Computed values

[r2SCAN with HSE06 band edges] tetragonal Nb2Ir2GaSb (space group I-42d, no. 122), Sb-site Sn (SnSb), in the growth that favours it most: E_form at the VBM (q = 0) = 0.67 eV, E_form at the VBM (q = -1) = 0.68 eV